Formula & Symmetry & Functional & Remark & Result \\
\hline
Ti3SnC & Pm-3m & DFT (PBEsol) & - & lowest optical-branch frequency at the BZ center (negative for an imaginary mode) 170.1 1/cm \\
MoNiRu & P-6m2 & hybrid DFT (HSE06) & - & lowest optical-branch frequency at the BZ center (negative for an imaginary mode) -32.97 1/cm \\
Ag4TiSe4 & I-42m & DFT (PBEsol) & - & lowest optical-branch frequency at the BZ center (negative for an imaginary mode) 25.55 1/cm; average high-frequency dielectric constant 9.125; lattice thermal conductivity (κxx + κyy + κzz)/3 at room temperature 0.372 W/m-K; basal-plane (⊥ c) lattice thermal conductivity at room temperature 0.460 W/m-K; c-axis κ_lat at room temperature 0.195 W/m-K; direction-averaged lattice contribution to the thermal conductivity at room temperature with every element isotopically pure 0.372 W/m-K \\
MgV2S4 & C2/m & DFT (r2SCAN) & doubtful: a missing or small moment may come from starting with too little spin, or none & lowest optical-branch frequency at the BZ center (negative for an imaginary mode) 129.7 1/cm \\